Computed values

hexagonal Ba5Ga6 [P63/mcm, #193]; r2SCAN; magnetisation: 0.061 T; spin polarisation at Fermi level: 71 %